DFT results

Compound, Theory, Remark, Result
MgGeP2(001) (I-42d) on SrO2(001) (I4/mmm), r2SCAN+rVV10, -, work of separation 2.25 J m⁻²; minimum interfacial distance 1.59 Å; interface dipole 1.94 eV
MgSiN2(100) (β-NaFeO2 structure)–Pt(001) interface, r2SCAN+rVV10, this method failed its lab check, work of separation 2.49 J m⁻²; work of adhesion (capped at twice the metal surface energy) 2.49 J m⁻²; θ_c 90 °
"TaSb2(20-1) (C2/m) on NiAl(111) (Pm-3m), fit 3", r2SCAN+rVV10, -, work of separation 2.10 J m⁻²; minimum interfacial distance 2.33 Å; contact potential difference V_CPD 0.471 eV
PbF2(110) (Fm-3m) on KLuS2(10-14) (R-3m), r2SCAN+rVV10, -, work of separation 0.856 J m⁻²; minimum interfacial distance 2.09 Å; interface dipole -0.573 eV
Y2GeO5(110) (C2/c) on Rb2P3(111) (Fmmm), r2SCAN+rVV10, -, work of separation 0.60 J m⁻²; minimum interfacial distance 2.36 Å; interface dipole 2.13 eV
"CaS(100) (Fm-3m) on LaSF(101) (P4/nmm), fit 3", r2SCAN+rVV10, -, work of separation 0.943 J m⁻²; minimum interfacial distance 2.34 Å; interface dipole -0.830 eV
P-6m2 NbN(10-10) on I-4 Cu2ZnSnSe4(100), r2SCAN+rVV10, this method failed a lab check: work of separation, work of separation 0.239 J m⁻²
FeSe2(010) (Pnnm) on MoTe2(0001) (P6_3/mmc), r2SCAN+rVV10, -, work of separation 0.312 J m⁻²; minimum interfacial distance 3.48 Å; interface dipole 0.230 eV